Computed values

At the DFT (r2SCAN) level, CdDyNi4 in No. 216 shows an electrons per atom (filled shells, Dy 5d) of 2.8, a band centre from the Fermi level (filled shells, Dy 5d) of -2.66 eV, an electrons per atom (filled shells, Ni 3d) of 8.9, a band centre from the Fermi level (filled shells, Ni 3d) of -1.72 eV, an electrons per atom (filled shells, Cd 4d) of 9.9 and a band centre from the Fermi level (filled shells, Cd 4d) of -9.13 eV. According to DFT (r2SCAN), Co2Nb9S6 in No. 189 has an electrons per atom (filled shells, Co 3d) of 7.7, a band centre from the Fermi level (filled shells, Co 3d) of -2.53 eV, an electrons per atom (filled shells, Nb 4d) of 4.2, a band centre from the Fermi level (filled shells, Nb 4d) of -2.67 eV, an electrons per atom (filled shells, S 3p) of 4.4 and a band centre from the Fermi level (filled shells, S 3p) of -4.75 eV.